{"formula": "amorphous HfO2", "case": "Sr on Hf's site, mean over sites", "xc": "HSE06 hybrid DFT", "remark": "this method failed its lab check; a learned potential made the glass", "acceptor ionization energy (0/−1) [eV]": 2.11, "charge-state transition level (0/−1) under the CBM [eV]": 3.50, "charge-state transition level (−1/−2) referenced to the VBM [eV]": 1.24, "charge-state transition level (−1/−2) under the CBM [eV]": 4.38, "charge-state transition level (0/−2) referenced to the VBM [eV]": 1.68, "charge-state transition level (0/−2) under the CBM [eV]": 3.94}
{"formula": "intermetallic Ti2TaNi2Al5", "sg": "P4/mbm, No. 127", "xc": "r2SCAN meta-GGA", "unscreened plasma frequency [eV]": 2.65, "rms band velocity at the Fermi level [×10⁵ m/s]": 2.44, "ρ·λ [×10⁻¹⁶ Ω m²]": 18.4, "minimum plasma energy ħω_p [eV]": 2.60, "highest plasma frequency ω_p in any direction [eV]": 2.76, "resistivity scaling figure of merit ρλ for the best axis [×10⁻¹⁶ Ω m²]": 17.2}
{"formula": "intermetallic La5In", "sg": "Cmmm, No. 65", "xc": "r2SCAN meta-GGA", "worst-axis resistivity scaling figure of merit ρ_0 × λ [×10⁻¹⁶ Ω m²]": 18.8}
{"formula": "LaPd2PtSi", "sg": "P4mm", "xc": "r2SCAN meta-GGA", "V/N [A^3/atom]": 18.9}